Computed values

| formula | space group | functional | result |
|---|---|---|---|
| Gd2YMg3AuGa2 | Amm2 | r²SCAN | mean Bader charge (Gd) 1.35 e; mean Bader charge (Y) 1.55 e; mean Bader charge (Mg) 1.38 e; mean Bader charge (Au) -3.36 e; mean Bader charge (Ga) -2.51 e |
| Y₆Ge₂Te₃Se | C2/m, No. 12 | r²SCAN+rVV10 | mean Bader charge (Y) 1.71 e; mean Bader charge (Ge) -2.18 e; mean Bader charge (Te) -1.44 e; mean Bader charge (Se) -1.59 e |
| Sc₂HfZr₆ | C2/m, No. 12 | r²SCAN | mean Bader charge (Sc) 1.13 e; mean Bader charge (Hf) -0.68 e; mean Bader charge (Zr) -0.25 e |
| Cu₂MgF₆ | Pnnm, No. 58 | r²SCAN+U | mean Bader charge (Cu) 1.45 e; mean Bader charge (Mg) 1.79 e; mean Bader charge (F) -0.78 e |
| Sr₂CePuO₆ | P2₁/c, No. 14 | r²SCAN+U | mean Bader charge (Sr) 1.61 e; mean Bader charge (Ce) 2.35 e; mean Bader charge (Pu) 2.41 e; mean Bader charge (O) -1.33 e |
| Ta₃Be₂B₄ | C2/m, No. 12 | r²SCAN | mean Bader charge (Ta) 1.37 e; mean Bader charge (Be) 1.41 e; mean Bader charge (B) -1.73 e |
| Yb(HF)(BF4)2F | P21/m | r²SCAN | mean Bader charge (Yb) 2.44 e; mean Bader charge (B) 2.53 e; mean Bader charge (H) 0.76 e; mean Bader charge (F) -0.83 e |
| Au2GeBi | Pmmn | r²SCAN | mean Bader charge (Au) -0.48 e; mean Bader charge (Ge) 0.48 e; mean Bader charge (Bi) 0.48 e |
| BaCuInSn₂ | Imm2, No. 44 | r²SCAN | mean Bader charge (Ba) 1.24 e; mean Bader charge (Cu) -0.39 e; mean Bader charge (In) -0.05 e; mean Bader charge (Sn) -0.40 e |
| Sr4Pd3Sn | Pmm2 | r²SCAN | mean Bader charge (Sr) 1.31 e; mean Bader charge (Pd) -1.38 e; mean Bader charge (Sn) -1.09 e |
| Ba₃Pd₄As₄ | Pmmm, No. 47 | r²SCAN | mean Bader charge (Ba) 1.31 e; mean Bader charge (Pd) -0.40 e; mean Bader charge (As) -0.59 e |
| Rb₂Cd₂InCl₇ | I4/mmm, No. 139 | r²SCAN+rVV10 | mean Bader charge (Rb) 0.88 e; mean Bader charge (Cd) 1.23 e; mean Bader charge (In) 0.85 e; mean Bader charge (Cl) -0.72 e |
| Ca₂CoSi | R3m, No. 160 | r²SCAN+rVV10 | mean Bader charge (Ca) 1.01 e; mean Bader charge (Co) -1.25 e; mean Bader charge (Si) -0.77 e |
| Ca₃InO | P6₃/mmc, No. 194 | r²SCAN | mean Bader charge (Ca) 1.34 e; mean Bader charge (In) -2.47 e; mean Bader charge (O) -1.54 e |
| CuTaSe₃ | Pnma, No. 62 | r²SCAN | mean Bader charge (Cu) 0.37 e; mean Bader charge (Ta) 1.85 e; mean Bader charge (Se) -0.74 e |
| C₁₅H₁₃BrO₃S | P2₁, No. 4 | r²SCAN+rVV10 | mean Bader charge (C) 0.15 e; mean Bader charge (H) 0.07 e; mean Bader charge (O) -1.18 e; mean Bader charge (S) 0.38 e; mean Bader charge (Br) -0.06 e |
| La₄YIn | P2₁/m, No. 11 | r²SCAN | mean Bader charge (La) 0.28 e; mean Bader charge (Y) 0.67 e; mean Bader charge (In) -1.80 e |
| Ba₂Ac₂Te₅ | Cmce, No. 64 | r²SCAN+rVV10 | mean Bader charge (Ba) 1.41 e; mean Bader charge (Ac) 1.88 e; mean Bader charge (Te) -1.32 e |
| Na₄Ba₃P₄ | Immm, No. 71 | r²SCAN+rVV10 | mean Bader charge (Na) 0.77 e; mean Bader charge (Ba) 1.27 e; mean Bader charge (P) -1.73 e |
| K₃MgBr₆ | Cmc2₁, No. 36 | r²SCAN+rVV10 | mean Bader charge (K) 0.86 e; mean Bader charge (Mg) 1.69 e; mean Bader charge (Br) -0.71 e |
| C₂₂H₃₆N₂O₈S₂ | P1̄, No. 2 | r²SCAN+rVV10 | mean Bader charge (C) 0.08 e; mean Bader charge (H) 0.12 e; mean Bader charge (O) -1.34 e; mean Bader charge (N) -1.17 e; mean Bader charge (S) 3.38 e |
| Ca₁₀AlTi₈NbSi₁₀O₅₀ | P1̄, No. 2 | r²SCAN | mean Bader charge (Ca) 1.64 e; mean Bader charge (Al) 2.61 e; mean Bader charge (Ti) 2.40 e; mean Bader charge (Nb) 2.93 e; mean Bader charge (Si) 3.31 e; mean Bader charge (O) -1.49 e |
| Rb₂NaTlBr₆ | P2₁/c, No. 14 | r²SCAN+rVV10 | mean Bader charge (Rb) 0.86 e; mean Bader charge (Na) 0.87 e; mean Bader charge (Tl) 1.18 e; mean Bader charge (Br) -0.63 e |
| U₃Fe₂C₅ | I4/mmm, No. 139 | r²SCAN | mean Bader charge (U) 1.84 e; mean Bader charge (Fe) 0.50 e; mean Bader charge (C) -1.30 e |
| Hf₅Sn₃N | P6₃/mcm, No. 193 | r²SCAN | mean Bader charge (Hf) 1.32 e; mean Bader charge (Sn) -1.56 e; mean Bader charge (N) -1.89 e |
| Ba₂Pd₂Ag | Immm, No. 71 | r²SCAN | mean Bader charge (Ba) 1.17 e; mean Bader charge (Pd) -0.90 e; mean Bader charge (Ag) -0.53 e |
| MnInF₃ | P1̄, No. 2 | r²SCAN+U+rVV10 | mean Bader charge (Mn) 1.64 e; mean Bader charge (In) 0.89 e; mean Bader charge (F) -0.84 e |
| Zr₅Ni₂Al | I4/mmm, No. 139 | r²SCAN | mean Bader charge (Zr) 0.77 e; mean Bader charge (Ni) -1.34 e; mean Bader charge (Al) -1.18 e |
| AgW₆Te₆ | C2/m, No. 12 | r²SCAN+rVV10 | mean Bader charge (Ag) 0.22 e; mean Bader charge (W) 0.47 e; mean Bader charge (Te) -0.51 e |
| Ba₂RhIrIn₄ | Amm2, No. 38 | r²SCAN | mean Bader charge (Ba) 1.20 e; mean Bader charge (Rh) -1.10 e; mean Bader charge (Ir) -1.42 e; mean Bader charge (In) 0.03 e |
| TiTaN | P4/mmm, No. 123 | r²SCAN | mean Bader charge (Ti) 1.46 e; mean Bader charge (Ta) 0.41 e; mean Bader charge (N) -1.87 e |
| Ti₄Cr₂Zn₃C₃ | C2/c, No. 15 | r²SCAN | mean Bader charge (Ti) 1.51 e; mean Bader charge (Cr) 0.86 e; mean Bader charge (Zn) -0.72 e; mean Bader charge (C) -1.87 e |